Computed values

At the r²SCAN level, AlBAs2 (P-4m2) (-0.75% biaxial strain in the (001) plane) (remark: without LO-TO splitting) shows an ω_max(Γ) of 637 cm⁻¹. According to PBEsol, MgZnPoTe (Cc) (remark: without LO-TO splitting) has an ω_max(Γ) of 250 cm⁻¹. At the r2SCAN+rVV10 level, SnCl2 (C2/m) (-1.2% biaxial strain in the (100) plane) (remark: without LO-TO splitting) shows an ω_max(Γ) of 242 cm⁻¹. According to r²SCAN, ZnC4O4·2H2O (C2/c) (remark: without LO-TO splitting) has an ω_max(Γ) of 3544 cm⁻¹. At the r²SCAN level, KB3N2H12 (Cmcm) (remark: has imaginary modes; without LO-TO splitting) shows an ω_max(Γ) of 3477 cm⁻¹. At the PBEsol level, TaCo2B2 (I4/mmm) (remark: without LO-TO splitting) shows an ω_max(Γ) of 672 cm⁻¹. At the HSE06 level, TlSbF4 (C2) (+1% biaxial strain in the (001) plane) (remark: without LO-TO splitting) shows an ω_max(Γ) of 533 cm⁻¹. According to PBEsol, ordered Mg0.25Cd0.75S0.5Se0.5 (R3m) (-2% biaxial strain in the (0001) plane) (remark: without LO-TO splitting) has an ω_max(Γ) of 303 cm⁻¹.